{"compound": "CaLaO(BO3)", "space_group": "Pnma", "method": "DFT-r2SCAN", "modulus of rigidity (G) [GPa]": 38.9, "modulus of elasticity [GPa]": 104, "Poisson's ratio": 0.33, "ρ [g/cc]": 4.18, "bulk modulus B [GPa]": 101, "elastic anisotropy (universal index)": 0.50}
{"compound": "CuAl7", "space_group": "Fm-3m", "method": "DFT-r2SCAN", "modulus of rigidity (G) [GPa]": 52.9, "modulus of elasticity [GPa]": 135, "Poisson's ratio": 0.27, "ρ [g/cc]": 3.43, "bulk modulus B [GPa]": 99.4, "elastic anisotropy (universal index)": 0.20}
{"compound": "Al4Ge3O24Sb4Si", "space_group": "Pmm2", "method": "r2SCAN+rVV10", "modulus of rigidity (G) [GPa]": 143, "modulus of elasticity [GPa]": 358}
{"compound": "La-Mg-Cu compound LaMg5Cu2", "space_group": "Immm", "method": "DFT-r2SCAN", "modulus of rigidity (G) [GPa]": 23.3, "modulus of elasticity [GPa]": 60.7, "Poisson's ratio": 0.30, "ρ [g/cc]": 3.70, "bulk modulus B [GPa]": 51.0, "elastic anisotropy (universal index)": 1.6}
{"compound": "Mg2BN2Br", "space_group": "C2/c", "method": "DFT-r2SCAN", "modulus of rigidity (G) [GPa]": 31, "modulus of elasticity [GPa]": 82}
{"compound": "Bi2GeO8Te", "space_group": "P2/c", "method": "DFT-r2SCAN", "modulus of rigidity (G) [GPa]": 71, "modulus of elasticity [GPa]": 178}
{"compound": "Au-Zn compound Au2Zn3", "space_group": "Cmcm", "method": "DFT-r2SCAN", "modulus of rigidity (G) [GPa]": 34.4, "modulus of elasticity [GPa]": 94.4, "Poisson's ratio": 0.37, "ρ [g/cc]": 12.8, "bulk modulus B [GPa]": 124, "elastic anisotropy (universal index)": 0.93}
{"compound": "terbium ruthenium silicide TbRuSi", "space_group": "Pnma", "method": "DFT-r2SCAN", "modulus of rigidity (G) [GPa]": 56.1, "modulus of elasticity [GPa]": 148, "Poisson's ratio": 0.32, "ρ [g/cc]": 8.92, "bulk modulus B [GPa]": 138, "elastic anisotropy (universal index)": 0.72}
{"compound": "Sc2TaNbGe2", "space_group": "P-4m2", "method": "DFT-r2SCAN", "modulus of rigidity (G) [GPa]": 49.9, "modulus of elasticity [GPa]": 132, "Poisson's ratio": 0.32, "ρ [g/cc]": 7.42, "bulk modulus B [GPa]": 124, "elastic anisotropy (universal index)": 6.6}
{"compound": "Ca-Zr-Pd compound Ca4ZrPd5", "space_group": "P4/mmm", "method": "DFT-r2SCAN", "modulus of rigidity (G) [GPa]": 27.9, "modulus of elasticity [GPa]": 73.8, "Poisson's ratio": 0.33, "ρ [g/cc]": 6.18, "bulk modulus B [GPa]": 70.5, "elastic anisotropy (universal index)": 0.19}
{"compound": "yttrium indium oxide Y4In2O", "space_group": "P21/m", "method": "DFT-r2SCAN", "modulus of rigidity (G) [GPa]": 29.5, "modulus of elasticity [GPa]": 75.7, "Poisson's ratio": 0.28, "ρ [g/cc]": 5.39, "bulk modulus B [GPa]": 57.2, "elastic anisotropy (universal index)": 1.7}
{"compound": "rhodium gold silicide Rh2AuSi", "space_group": "P4/mmm", "method": "DFT-r2SCAN", "modulus of rigidity (G) [GPa]": 68.7, "modulus of elasticity [GPa]": 186, "Poisson's ratio": 0.35, "ρ [g/cc]": 12.6, "bulk modulus B [GPa]": 207, "elastic anisotropy (universal index)": 0.29}